Computed values

compound & symmetry & theory & remark & ΔHf [eV per atom] & experimental value \\
\hline
As1 Cd1 Na1 & #187 & PBEsol & - & -0.2 & - \\
C7H4N3OTl & P-1 & r2SCAN+rVV10 & - & 0.1 & - \\
alpha-MoCl3 & C2/m & r2SCAN+U+rVV10 & - & -1.3 & formation enthalpy -403.3 kJ/mol (α, 298.15 K) \\
CuSn3O4 & P4mm & N12 & doubtful: it includes the strain energy of another functional's geometry & -1.1 & - \\